MgNi4H5 in I4/m / DFT (r2SCAN) / shear modulus: 55 GPa / E-modulus: 148 GPa